Calculated properties

With r2SCAN+rVV10, we obtain for tetragonal BiOCl (P4/nmm) (at 300 K) a lattice thermal conductivity κL of an individual 100 nm crystallite along the a axis of 4.3 W/m·K, a grain-interior phonon thermal conductivity parallel to b at 100 nm grain size of 4.3 W/m·K and a c-axis κph within one 100 nm crystallite of 0.91 W/m·K.